PtW [Pmma, No. 51] | DFT (r2SCAN) | phonon cutoff energy 25 meV
AgZr₂ [I4/mmm, No. 139] | DFT (r2SCAN) | phonon cutoff energy 26 meV
ZnPt₂PdSc₄ [R3̄m, No. 166] | DFT (r2SCAN) | phonon cutoff energy 35 meV
MoW₆Nb [P4/mmm, No. 123] | PBEsol + spin-orbit coupling | phonon cutoff energy 32 meV
Sn₃NiBa [I4mm, No. 107] | PBEsol + spin-orbit coupling | phonon cutoff energy 26 meV
La3RhIn3Sn2 [P-62m] | PBEsol + spin-orbit coupling | phonon cutoff energy 21 meV
SrCu2Sn2 [C2/m] | PBEsol + spin-orbit coupling | phonon cutoff energy 27 meV
La₅AsTe₄ [I4/mmm, No. 139] | PBEsol + spin-orbit coupling | phonon cutoff energy 22 meV